DFT results

We ran DFT-r2SCAN on Ti3Os in Fm-3m and found that its formation energy is -0.4 eV per atom.
We ran r2SCAN+D3(BJ) on Au2CuIn in P-6m2, No. 187 and found that its formation energy is 0.0 eV per atom.
When SrBiI in P4/nmm, No. 129 is calculated with DFT-r2SCAN, the formation energy is -1.4 eV per atom.
When YBiBr6 in C2/m, No. 12 is calculated with r2SCAN+D4, the formation energy is -1.5 eV per atom.